Calculated properties

orthorhombic PbCsBr3 by HSE06 hybrid DFT -> calculated VBM–CBM gap 3.74 eV
PbPoO3 (Pna21, #33) by HSE06 hybrid DFT -> calculated VBM–CBM gap 3.24 eV
K2LaBiO4 (P2/m) by HSE06 hybrid DFT -> calculated VBM–CBM gap 2.89 eV
Os3IrK2O12 (C2, #5) by r2SCAN meta-GGA -> calculated VBM–CBM gap 0.00 eV
Ga2Ag3Ca (Cmmm, #65) by r2SCAN+D3(BJ)-ATM -> calculated VBM–CBM gap 0.00 eV
NaTl3Se2O8 (P-3m1, #164) by r2SCAN meta-GGA -> calculated VBM–CBM gap 3.84 eV
Ga3Ru4Zr (R-3m, #166) by r2SCAN meta-GGA -> calculated VBM–CBM gap 0.00 eV
Sc8PdZn2 (C2/m) by r2SCAN meta-GGA -> calculated VBM–CBM gap 0.00 eV
HgAc2F8 (C2/m, #12) by HSE06 hybrid DFT -> calculated VBM–CBM gap 5.42 eV
FeLa2CaO6 (C2/m, #12) by HSE06 hybrid DFT -> calculated VBM–CBM gap 2.22 eV
Be4Mg2SeTe5 (Cm), at 2 GPa by BEEF-vdW -> calculated VBM–CBM gap 2.26 eV
K3OBr (Pm-3m, #221) by HSE06 hybrid DFT -> calculated VBM–CBM gap 2.20 eV
W5Ta (Cmmm, #65) by HISS -> calculated VBM–CBM gap 0.00 eV
Eu3Sc2O7 (Cmc21) by HSE06 hybrid DFT -> calculated VBM–CBM gap 0.00 eV
SnAg2S2Te (Imm2, #44) by HSE06 hybrid DFT -> calculated VBM–CBM gap 1.00 eV
FeMgNaF6 (P321, #150) by HSE06 hybrid DFT -> calculated VBM–CBM gap 5.22 eV